{"formula": "ordered Sn0.125Ge0.125Si0.75", "sg": "Pmm2", "case": "In_Ge, 1 out of 4", "xc": "r²SCAN+rVV10", "calculated ε(lowest unoccupied) − ε(highest occupied) [eV]": 0.000}
{"formula": "Al6P5As", "sg": "C222", "case": "+2.4% uniaxial strain along [010]", "xc": "GFN1-xTB (tight binding)", "average volume per atom [A^3/atom]": 21.6}
{"formula": "lithium magnesium copper germanide (LiMg4Cu4Ge4)", "sg": "P-43m", "case": "wavelength: 633, thickness: 10", "xc": "PBEsol", "minimum ħω_p over polarizations [eV]": 5.84, "intermediate principal plasma energy normalized to the largest": 1, "transparency bandwidth above the lowest plasmon energy [eV]": 0.00, "optical reflectance for 633 nm light [%]": 16, "quasi-static Q_LSPR (−ε1/ε2) at 633 nm": 0.00, "CIE L*": 66}
{"formula": "titanium iron aluminum silicide (Ti5Fe16Al4Si3)", "sg": "Immm", "xc": "r2SCAN", "ρ [g cm⁻³]": 6.85, "ΔE vs. competing phases [meV per atom]": 101, "cohesive energy [eV/atom]": 4.80, "density of states at the Fermi level [per eV per atom]": 0.23}
{"formula": "CsRb2Sb2Cl9", "sg": "P-3m1", "xc": "r²SCAN+rVV10", "electron effective mass m* [mₑ]": 0.78}
{"formula": "a-Se-Ge-Ga-Te (31 at.% Ge, 11 at.% Ga and 10 at.% Te, balance Se)", "xc": "r²SCAN+rVV10", "remark": "a learned potential made the glass", "harmonic cV at 100 K [kJ/(kg K)]": 0.216, "harmonic cV at 150 K [kJ/(kg K)]": 0.257, "harmonic cV at 200 K [kJ/(kg K)]": 0.277, "harmonic cV at 250 K [kJ/(kg K)]": 0.287, "harmonic cV at 300 K [kJ/(kg K)]": 0.294, "harmonic cV at 400 K [kJ/(kg K)]": 0.300}
{"formula": "Al3BNP3", "sg": "Cm", "case": "at a pressure of 2 GPa", "xc": "r2SCAN", "lowest ω_opt(Γ) (< 0 if imaginary) [1/cm]": 117.2}
{"formula": "NaRaBO3", "sg": "C2/m", "xc": "r2SCAN", "ΔE_hull [meV per atom]": 0.0, "cohesive energy [eV/atom]": 5.55, "ρ [g cm⁻³]": 5.98, "formation energy E_f calculated with spin–orbit coupling (SOC) [eV/atom]": -2.670}